Computed values

crystal	theory	result
Fm-3m Ar(110) on F-43m CdTe(110)	r2SCAN+rVV10 with HSE06 band edges	barrier height for holes going from Ar to CdTe -5.69 eV; barrier height for electrons going from CdTe to Ar 3.43 eV
tetragonal CuInSe2(101) with an orthorhombic Si2N2O(100) overlayer, lattice match 2	r2SCAN+rVV10 with HSE06 band edges	barrier height for holes going from Si2N2O to CuInSe2 -1.72 eV; barrier height for electrons going from CuInSe2 to Si2N2O 4.19 eV
orthorhombic Ta3N5(110) with an orthorhombic ZnSiN2(010) overlayer	r2SCAN+rVV10 with HSE06 band edges	barrier height for holes going from ZnSiN2 to Ta3N5 -0.786 eV; barrier height for electrons going from Ta3N5 to ZnSiN2 1.86 eV
cubic ScPtSb(110) with a cubic CdTe(110) overlayer	r2SCAN+rVV10 with HSE06 band edges	barrier height for holes going from CdTe to ScPtSb -1.54 eV; barrier height for electrons going from ScPtSb to CdTe -1.03 eV
cubic Na2Se(111) with a cubic ZrO2(111) overlayer	r2SCAN+rVV10 with HSE06 band edges	barrier height for holes going from ZrO2 to Na2Se -3.00 eV; barrier height for electrons going from Na2Se to ZrO2 -0.948 eV
P-3m1 MgI2(0001) on P-3m1 CaZn2P2(0001)	r2SCAN+rVV10 with HSE06 band edges	barrier height for holes going from MgI2 to CaZn2P2 -2.66 eV; barrier height for electrons going from CaZn2P2 to MgI2 -0.0154 eV
cubic BaSnO3(100) with a rhombohedral CsGeI3(11-20) overlayer, lattice match 3	r2SCAN+rVV10 with HSE06 band edges	barrier height for holes going from CsGeI3 to BaSnO3 1.96 eV; barrier height for electrons going from BaSnO3 to CsGeI3 0.442 eV
tetragonal MnF2(100) with a cubic GaAs(110) overlayer	r2SCAN+rVV10 with HSE06 band edges	barrier height for holes going from GaAs to MnF2 2.16 eV; barrier height for electrons going from MnF2 to GaAs -1.35 eV
hexagonal BaAl2O4(0001) with a cubic InSb(111)A overlayer	r2SCAN+rVV10 with HSE06 band edges	barrier height for holes going from InSb to BaAl2O4 4.09 eV; barrier height for electrons going from BaAl2O4 to InSb -1.46 eV
Fm-3m K2O(110) on Pm-3m CsPbCl3(110)	r2SCAN+rVV10 with HSE06 band edges	barrier height for holes going from K2O to CsPbCl3 0.456 eV; barrier height for electrons going from CsPbCl3 to K2O 2.12 eV
tetragonal AgGaS2(110) with a cubic GaP(110) overlayer	r2SCAN+rVV10 with HSE06 band edges	barrier height for holes going from GaP to AgGaS2 0.610 eV; barrier height for electrons going from AgGaS2 to GaP 0.552 eV
Fm-3m Na2S(111) on Fd-3m Si(111)	r2SCAN+rVV10 with HSE06 band edges	barrier height for holes going from Na2S to Si -2.39 eV; barrier height for electrons going from Si to Na2S 0.0765 eV